Computed values

[r²SCAN+rVV10 with HSE06 band edges] Ge1 Nb2 Te4 (#14), H interstitial defect (H_{i}), optimal growth conditions for forming the defect: defect formation energy of the +1 charge state for EF at the valence band edge = 1.64 eV, defect formation energy of the 0 charge state for EF at the valence band edge = 1.68 eV, defect formation energy of the -1 charge state for EF at the valence band edge = 2.07 eV
[r²SCAN with HSE06 band edges] Br1 Mo1 Nd1 O4 (#2), Mn at the Mo position (MnMo), most favourable growth environment for this defect, position 2i, (x, y, z) = (0.23, 0.82, 0.13): defect formation energy of the 0 charge state for EF at the valence band edge = 4.04 eV, defect formation energy of the -1 charge state for EF at the valence band edge = 4.95 eV, defect formation energy of the -2 charge state for EF at the valence band edge = 7.69 eV, defect formation energy of the -3 charge state for EF at the valence band edge = 10.78 eV
[r²SCAN with HSE06 band edges] O4 Se3 Sr4 (#6), missing Sr atom (VSr), Wyckoff position 2c at (0.75, 0.28, 0.5), growth conditions giving the defect its lowest formation energy (remark: further charges may be stable): defect formation energy of the +2 charge state for EF at the valence band edge = 2.41 eV, defect formation energy of the 0 charge state for EF at the valence band edge = 1.68 eV, defect formation energy of the -1 charge state for EF at the valence band edge = 3.22 eV, defect formation energy of the -2 charge state for EF at the valence band edge = 4.37 eV
[r²SCAN with HSE06 band edges] ordered Cd0.25Zn0.75Se (#215), Se on the Zn site (SeZn), optimal growth conditions for forming the defect (remark: further charges may be stable): defect formation energy of the +2 charge state for EF at the valence band edge = 0.92 eV, defect formation energy of the +1 charge state for EF at the valence band edge = 1.07 eV, defect formation energy of the 0 charge state for EF at the valence band edge = 1.63 eV, defect formation energy of the -1 charge state for EF at the valence band edge = 3.42 eV, defect formation energy of the -2 charge state for EF at the valence band edge = 5.07 eV
[r²SCAN with HSE06 band edges] calcite-type InBO3 (R-3c), Si on B's site, in the growth that favours it most: defect formation energy of the 0 charge state for EF at the valence band edge = 3.22 eV, defect formation energy of the -1 charge state for EF at the valence band edge = 8.04 eV
[r²SCAN+rVV10 with HSE06 band edges] Br1 I1 Pb1 (#62), Br on the I site (BrI), optimal growth conditions for forming the defect: defect formation energy of the 0 charge state for EF at the valence band edge = 0.08 eV
[r²SCAN with HSE06 band edges] Be1 C1 N2 (#119), S at the N position (SN), host decomposition products as atomic reservoirs: defect formation energy of the +1 charge state for EF at the valence band edge = 1.12 eV, defect formation energy of the 0 charge state for EF at the valence band edge = 3.68 eV, defect formation energy of the -1 charge state for EF at the valence band edge = 5.55 eV, defect formation energy of the -2 charge state for EF at the valence band edge = 9.89 eV, defect formation energy of the -3 charge state for EF at the valence band edge = 15.21 eV
[r²SCAN with HSE06 band edges] keutschite (AgCu2AsS4), N at the S position (NS), optimal growth conditions for forming the defect: defect formation energy of the 0 charge state for EF at the valence band edge = 3.63 eV, defect formation energy of the -1 charge state for EF at the valence band edge = 3.67 eV
[r²SCAN+rVV10 with HSE06 band edges] Al1 In1 Te3 (#9), Mg at the In position (MgIn), optimal growth conditions for forming the defect: defect formation energy of the 0 charge state for EF at the valence band edge = 0.98 eV, defect formation energy of the -1 charge state for EF at the valence band edge = 1.04 eV
[r²SCAN with HSE06 band edges] Bi1 Cu2 La1 O2 Se2 (#99), Sn at the Bi position (SnBi), optimal growth conditions for forming the defect: defect formation energy of the 0 charge state for EF at the valence band edge = 2.24 eV, defect formation energy of the -1 charge state for EF at the valence band edge = 2.25 eV
[r²SCAN with HSE06 band edges] Cu3PS4 (Pmn21), Mg on Cu's site, site 2a at 0 0.15 0, in the growth that favours it most: defect formation energy of the +1 charge state for EF at the valence band edge = 0.13 eV, defect formation energy of the 0 charge state for EF at the valence band edge = 2.10 eV, defect formation energy of the -1 charge state for EF at the valence band edge = 3.87 eV
[r²SCAN with HSE06 band edges] Cu6Zn3As4S12 (R3), Pr on Cu's site, site 9b at 0.05 0.17 0.68, in the growth that favours it most (remark: further charges may be stable): defect formation energy of the +2 charge state for EF at the valence band edge = 1.96 eV, defect formation energy of the +1 charge state for EF at the valence band edge = 2.29 eV, defect formation energy of the 0 charge state for EF at the valence band edge = 2.58 eV
[r²SCAN with HSE06 band edges] B1 Co1 Mg1 O4 (#62), Al at the Mg position (AlMg), optimal growth conditions for forming the defect: defect formation energy of the +1 charge state for EF at the valence band edge = -1.97 eV, defect formation energy of the 0 charge state for EF at the valence band edge = 1.29 eV
[r²SCAN with HSE06 band edges] Cr2 Ga1 O8 Rb1 (#12), native O interstitial (O_{i}), host decomposition products as atomic reservoirs (remark: further charges may be stable): defect formation energy of the +3 charge state for EF at the valence band edge = 1.38 eV, defect formation energy of the +2 charge state for EF at the valence band edge = 0.88 eV, defect formation energy of the +1 charge state for EF at the valence band edge = 0.75 eV, defect formation energy of the 0 charge state for EF at the valence band edge = 2.46 eV, defect formation energy of the -1 charge state for EF at the valence band edge = 5.83 eV
[r²SCAN with HSE06 band edges] arsenopyrite-type RuSbTe (#14), As at the Te position (AsTe), optimal growth conditions for forming the defect: defect formation energy of the 0 charge state for EF at the valence band edge = 0.92 eV, defect formation energy of the -1 charge state for EF at the valence band edge = 0.93 eV
[r²SCAN with HSE06 band edges] zircon-type ErPO4, missing O atom (VO), optimal growth conditions for forming the defect (remark: further charges may be stable): defect formation energy of the +2 charge state for EF at the valence band edge = -4.29 eV, defect formation energy of the +1 charge state for EF at the valence band edge = -1.32 eV, defect formation energy of the 0 charge state for EF at the valence band edge = 1.28 eV, defect formation energy of the -1 charge state for EF at the valence band edge = 8.37 eV, defect formation energy of the -2 charge state for EF at the valence band edge = 14.96 eV